| Crystal | Space group | Functional | Bulk modulus B$_0$ [GPa] |
|---|---|---|---|
| Al$_3$AsGa$_3$Sb$_5$ | P3m1 | PBEsol | 55 |